First-principles data

At the DFT-r2SCAN level, rhombohedral ordered Cd₀.₅Zn₀.₅S (R3m) shows a calculated band gap of 1.82 eV.
According to DFT-r2SCAN, tetragonal P₄SiSnZn₂ (I-4) (remark: signs depend on the cell's orientation) has a r41 (ionic) of -0.14 pm/V, a r63 (ionic) of -0.17 pm/V, a r51 (ionic) of -0.07 pm/V and a r13 (ionic) of -0.14 pm/V.
According to DFT-r2SCAN, ZrTi4N (C2/c) has a per-atom electron population of the occupied Zr(4d) states of 3.3, a barycentre of the filled part of the Zr 4d band referenced to the Fermi energy of -1.42 eV, a per-atom electron population of the occupied Ti(3d) states of 2.8, a barycentre of the filled part of the Ti 3d band referenced to the Fermi energy of -1.44 eV, a per-atom electron population of the occupied N(2p) states of 4.2 and a barycentre of the filled part of the N 2p band referenced to the Fermi energy of -5.25 eV.
At the a learned potential level, a-Si₀.₄₉₅Al₀.₄₀₅Y₀.₁O₁.₇₅ shows a mass density of 2.733 g/cm^3, a number density of 73.28 atoms/nm³ and a cation coordination number (average) of 4.36.
According to DFT-r2SCAN, hexagonal Au₂Ga₂LaZr (P-6m2) has a ρ × λ (worst axis) of 22.7 ×10⁻¹⁶ Ω m² and a degree of transport spin polarisation of 7 %.
According to DFT-r2SCAN, RbIBr2 (P63/mmc) has a harmonic mean of the directional hole effective masses of 2.110 m₀.
At the r²SCAN+SOC level, electrons in orthorhombic AgS₄SbSn (Imma) (remark: The undoped crystal's own electrons and holes change the coefficient by 10 μV/K or more up to 10¹⁹ per cm³ at 300 K, up to 10²⁰ at 600 K and up to 10²⁰ at 900 K, and the second set's often at heavier doping and lower temperature too. Those values hang on the gap, and on giving electrons and holes the same relaxation time. r2SCAN usually makes a gap too narrow. HSE06 gives these bands a gap of 0.43 eV) shows a maximum S²σ/τ at 300 K of 3.9 ×10¹⁰ W/(m K² s), a maximum S²σ/τ at 600 K of 12 ×10¹⁰ W/(m K² s) and a maximum S²σ/τ at 900 K of 21 ×10¹⁰ W/(m K² s).
At the DFT-r2SCAN level, cubic Ni₅RhSe₈ (F-43m) shows an average Bader charge of Ni of 0.47 e, an average Bader charge of Rh of 0.14 e and an average Bader charge of Se of -0.31 e.
According to r²SCAN+D3(BJ), monoclinic I₄LiY (C2/m) has a ρ of 4.458 g/cm^3, a mean nearest-neighbour distance of 2.894 Å, a cell parameter a of 17.31 Å, a unit-cell edge length b of 8.592 Å, a length of lattice vector c of 12.10 Å and an angle between the a and c axes of the conventional cell of 90.68 °.
At the r²SCAN+rVV10 level, monoclinic Nb₂S₆Ta (C2/m) (remark: metallic, and in good metals electrons carry most of the heat) shows a bulk-to-shear modulus ratio of 1.75, a longitudinal wave speed c_L of 3.95 km/s, a speed of sound (transverse waves) of 2.25 km/s, a mean acoustic wave velocity of 2.50 km/s, a T_Debye of 274 K and a κ_L,min of 0.64 W/(m·K).
At the DFT-r2SCAN level, orthorhombic Au₂InSb (Amm2) shows a density of electronic states at ε_F of 0.36 per eV per atom.
According to DFT-r2SCAN, Ag2O (Cmcm) has an electric field gradient V_zz at O of -2.53 ×10²¹ V/m², an EFG asymmetry parameter η at the O site of 0.28, a magnitude of C_Q(O) of 1.57 MHz and a highest NQR transition frequency for O of 0.463 MHz.
According to WC, tetragonal AgBCd₂O₄ (I-42m) has a frequency of the lowest Γ-point optical mode (negative values denote imaginary frequencies) of 39.09 1/cm.
At the r²SCAN+rVV10 level, tetragonal CdLi₂Se₄Sn (I-42m) shows a magnetic moment per atom of 0.00 μB per atom.
Experiment gives NaLiCO3 (triclinic) a size of the birefringence of 0.126 (single crystal, approximate). At the DFT-HSE06 level, NaLiCO3 (P-62m) shows an ε_inf of 2.19, a refractive index of 1.48, a double refraction of 0.139, a reflectance in the transparent region below the gap of 0.038 and an electronic polarizability α_e of 4.48 Å³ per formula unit.
According to r²SCAN+rVV10 with HSE06 band edges, a PtAl (100) contact on CaO (100) (remark: this method failed a lab check: a barrier's change between two metals on one substrate) has an electron barrier height of 1.66 eV and a hole barrier height of 3.65 eV.